Computed values

TM gives PdPtB in Pmn21 a density of states within about 0.4 eV of the Fermi level of 0.269 states/eV per atom.